a dielectric-dependent hybrid + SOC predicts that the interface of LaSc0.5Al0.5O3 with NaSb0.5Ta0.5O3, coherently strained to (001)-oriented LaSc0.5Al0.5O3 (remark: this method failed a lab check: barrier for electrons) has a conduction band offset of NaSb0.5Ta0.5O3 with respect to LaSc0.5Al0.5O3 of -1.715 eV.